First-principles data

Q: What does r2SCAN give for ScAu$_2$Zn$_2$Ga (space group P-3m1)?
A: The imaginary part of the interband dielectric function at 0.5 eV is 56, the imaginary part of the interband dielectric function at 0.75 eV is 140, the imaginary part of the interband dielectric function at 1 eV is 60, the imaginary part of the interband dielectric function at 1.25 eV is 32, the imaginary part of the interband dielectric function at 1.5 eV is 25 and the imaginary part of the interband dielectric function at 2 eV is 20.